Simulation summary

LiMg4Pd4GeSb3 in R3m by r2SCAN+rVV10 → minimum plasma energy ħω_p over all directions 4.84 eV, largest principal plasma frequency 4.85 eV, plasma frequency ωp along a 4.84 eV, ħω_p,b 4.84 eV, plasma frequency along the c axis 4.85 eV, vF (rms) 7.36 10⁵ m/s
Cs3HgBr6 in Cmc21 by r2SCAN+rVV10 → theoretical SOC-corrected band gap 0.00 eV